[r2SCAN meta-GGA] Sr2Zn3O5 [Amm2]: conventional cell volume = 290.4 Å³, number of formula units Z = 2
[PET-OMAD-S (machine-learned potential)] SnCu [R-3m]: conventional cell volume (hexagonal axes, 6 atoms) = 109.4 Å³, volume per atom = 18.23 Å³
[r2SCAN meta-GGA] Ca4SiS2 [Cmmm]: cell volume (Z = 2) = 396.1 Å³, volume per atom = 28.29 Å³
[rev-vdW-DF2] PbHgS2 [P3m1]: unit cell volume (4 atoms) = 122.0 Å³
[optB88-vdW] Sn7Si5 [C2]: cell volume = 713.9 Å³, number of formula units Z = 2
[r2SCAN meta-GGA] Ca3CoRhO6 [R-3c]: unit cell volume (hexagonal axes) = 776.2 Å³, number of formula units Z = 6
[GGA-PBE] Au2CuSn3 [P-3m1]: volume of the conventional unit cell (12 atoms) = 267.3 Å³
[r2SCAN+D3(BJ)] CaZnSi [P4/nmm]: volume of the conventional unit cell = 119.8 Å³, number of atoms in the cell = 6
[MACE-MPA-0 (machine-learned potential)] ordered Ta0.5Nb1.5O5 [Pm]: volume of the conventional unit cell = 247.1 Å³, number of atoms in the cell = 14, volume per atom = 17.65 Å³
[r2SCAN meta-GGA] Cs2AgRhCl6 [Fm-3m]: unit-cell volume (40 atoms) = 1057 Å³
[vdW-DF-C09] BaAgAl2 [R-3m]: volume of the unit cell (hexagonal axes, Z = 3) = 313.5 Å³, volume per atom = 26.13 Å³
[AM05] Hf6CuGa2 [P-62m]: cell volume (Z = 1) = 169.6 Å³
[HSE06 hybrid DFT] LuInC3N6 [R3]: cell volume V (hexagonal axes) = 488.7 Å³, number of formula units Z = 3
[r2SCAN meta-GGA] Li2Ir2B [P4/mbm]: cell volume V (Z = 2) = 131.4 Å³, volume per atom = 13.14 Å³
[GGA-PBE] L10 TiGa: unit-cell volume (Z = 1) = 31.54 Å³
[PET-OMat-S (machine-learned potential)] KNbO3 [P4mm]: unit cell volume = 68.73 Å³, number of formula units Z = 1
[r2SCAN+D4] Te3S2O15 [P-1]: conventional cell volume = 494.8 Å³, number of atoms in the cell = 40
[r2SCAN meta-GGA] Be7SiN6 [P-4m2]: volume of the conventional unit cell = 101.5 Å³, number of formula units Z = 1
[GGA-PBEsol] AgBiS2 [R-3m]: conventional cell volume (hexagonal axes) = 254.8 Å³, number of formula units Z = 3
[r2SCAN meta-GGA] YAu8Zn4 [I4/mmm]: unit cell volume (Z = 2) = 451.6 Å³, volume per atom = 17.37 Å³
[MACE-MPA-0 (machine-learned potential)] GaAlSb2 [Ima2]: cell volume = 955.3 Å³, number of formula units Z = 8
[r2SCAN meta-GGA] MoNiAl4 [I4/mmm]: conventional cell volume (Z = 2) = 205.3 Å³
[r2SCAN meta-GGA] Au2CuAgGe8P8 [P2]: cell volume V = 380.7 Å³, number of atoms in the cell = 20, volume per atom = 19.04 Å³
[HSE06 hybrid DFT] NiMoF6 [R-3]: cell volume (hexagonal axes) = 326.7 Å³, number of atoms in the cell = 24
[PET-OMat-S (machine-learned potential)] B2 MgAg [Pm-3m]: volume of the conventional unit cell (2 atoms) = 37.05 Å³, volume per atom = 18.53 Å³
[GGA-PBEsol] W2Mo [P-3m1]: conventional cell volume (Z = 1) = 46.66 Å³
[MACE-MPA-0 (machine-learned potential)] Ba2InTaO6 [P4/mmm]: volume of the unit cell (10 atoms) = 149.3 Å³, volume per atom = 14.93 Å³
[r2SCAN+rVV10] Pd3AuBi6Sb2 [R-3]: unit cell volume (hexagonal axes, 36 atoms) = 912.6 Å³
[MACE-MPA-0 (machine-learned potential)] 211 MAX phase Zr2CAl: conventional cell volume = 138.1 Å³, number of formula units Z = 2
[PET-OMat-S (machine-learned potential)] Cs2PbGeBr6 [Fm-3m]: unit cell volume (40 atoms) = 1566 Å³
[PET-OMat-S (machine-learned potential)] sulvanite-type Cu3TaS4 [P-43m]: unit cell volume (8 atoms) = 169.1 Å³
[r2SCAN+U] Cr4V2O9 [P-3c1]: unit cell volume = 296.1 Å³, number of formula units Z = 2, volume per atom = 9.870 Å³